According to r2SCAN meta-GGA, marcasite-type iron diselenide (Pnnm) has an energy above the convex hull of 0.0 meV/atom, a cohesive energy (E_coh) of 3.54 eV/atom and a density ρ of 7.19 g cm⁻³. As measured, it has a density of 7.139 g/cm³ (ferroselite, calculated from measured cell, X-ray).